With r2SCAN, we obtain for F6K2PdRb [P21/c, no. 14] a Rb-site Vzz of 2.73 ×10²¹ V/m², a Rb-site field-gradient asymmetry parameter of 0.89, a size of the Rb NMR quadrupolar coupling CQ of 8.81 MHz, a highest NQR transition frequency for Rb of 4.95 MHz, a K-site Vzz of 2.17 ×10²¹ V/m² and a K-site field-gradient asymmetry parameter of 0.57.
Calculations on lithium vanadium oxyfluoride [C2/m, no. 12] with r²SCAN+U yield a Li-site Vzz of 0.028 ×10²¹ V/m², a Li-site field-gradient asymmetry parameter of 0.01, a size of the Li NMR quadrupolar coupling CQ of 0.027 MHz, a highest NQR transition frequency for Li of 0.013 MHz, a V-site Vzz of 6.19 ×10²¹ V/m² and a V-site field-gradient asymmetry parameter of 0.82.
With r2SCAN, we obtain for Sc6GaAs2 [P-62m] a Ga-site Vzz of -7.42 ×10²¹ V/m², a Ga-site field-gradient asymmetry parameter of 0.00, a size of the Ga NMR quadrupolar coupling CQ of 30.7 MHz, a highest NQR transition frequency for Ga of 15.3 MHz, an As-site Vzz of 2.21 ×10²¹ V/m² and an As-site field-gradient asymmetry parameter of 0.00.
With r2SCAN, we obtain for Mo6VW [P4/mmm, no. 123] a V-site Vzz of 0.08 ×10²¹ V/m², a V-site field-gradient asymmetry parameter of 0.00, a size of the V NMR quadrupolar coupling CQ of 0.095 MHz, a highest NQR transition frequency for V of 0.020 MHz, a W-site Vzz of -0.78 ×10²¹ V/m² and a W-site field-gradient asymmetry parameter of 0.00.